Simulation summary

We ran r2SCAN on pyrochlore Y2Ti2O7 (space group Fd-3m) and found that its unit-cell volume is 1029 Å³ and its number of atoms in the cell is 88.
We ran r2SCAN on AlCu<sub>2</sub>BSe<sub>4</sub> (space group I-4, tetragonal) and found that its unit-cell volume (Z = 2) is 306.7 Å³.
When Rh<sub>2</sub>Ni (space group Immm, orthorhombic) is calculated with LDA, the unit-cell volume (6 atoms) is 73.67 Å³.
When Mo<sub>2</sub>B<sub>7</sub> (space group P-3m1, trigonal) is calculated with r2SCAN, the unit-cell volume (18 atoms) is 152.1 Å³.
We ran r2SCAN on W<sub>29</sub>Si<sub>40</sub>Bi<sub>8</sub>As<sub>2</sub> (space group P4/mmm, tetragonal) and found that its unit-cell volume (79 atoms) is 1251 Å³.
We ran SCAN on Ir<sub>2</sub>S<sub>3</sub> (space group Pbcn, orthorhombic) and found that its unit-cell volume (Z = 4) is 312.0 Å³ and its volume per atom is 15.60 Å³.
When Ir<sub>3</sub>RuSr<sub>8</sub> (space group Pm-3m, cubic) is calculated with TM, the unit-cell volume is 373.8 Å³, the number of atoms in the cell is 12 and the volume per atom is 31.15 Å³.
When Mg2HgZnS4 (space group I-42m) is calculated with PBEsol, the unit-cell volume (16 atoms) is 356.1 Å³ and the volume per atom is 22.25 Å³.
We ran HSE06 on WAs<sub>2</sub> (space group P6<sub>3</sub>/mmc, hexagonal) and found that its unit-cell volume is 113.4 Å³, its number of atoms in the cell is 6 and its volume per atom is 18.91 Å³.
When InGa2AsSb2 (space group I-4m2) is calculated with SevenNet-l3i5+D3(BJ) (machine-learned potential), the unit-cell volume is 342.6 Å³ and the number of atoms in the cell is 12.
We ran rev-vdW-DF2 on SnAl<sub>2</sub>MgO<sub>6</sub> (space group P-3m1, trigonal) and found that its unit-cell volume is 113.2 Å³ and its number of formula units Z is 1.
When SnZn<sub>2</sub>SiAs<sub>4</sub> (space group I-4, tetragonal) is calculated with r2SCANh, the unit-cell volume is 371.5 Å³ and the number of formula units Z is 2.
When Cu<sub>8</sub>Pt<sub>3</sub>NiCo<sub>2</sub> (space group C2, monoclinic) is calculated with MACE-MPA-0 (machine-learned potential), the unit-cell volume (Z = 2) is 355.6 Å³.
We ran r2SCAN on Zr<sub>6</sub>Y<sub>2</sub>P<sub>9</sub> (space group P-31m, trigonal) and found that its unit-cell volume (Z = 1) is 351.6 Å³ and its volume per atom is 20.68 Å³.
When Ga<sub>3</sub>Zn<sub>7</sub> (space group P-1, triclinic) is calculated with PBEsol, the unit-cell volume is 152.2 Å³ and the number of atoms in the cell is 10.
We ran HSE06 on PdMo<sub>3</sub>Se<sub>8</sub> (space group R-3, rhombohedral) and found that its unit-cell volume (hexagonal axes, Z = 3) is 718.3 Å³ and its volume per atom is 19.95 Å³.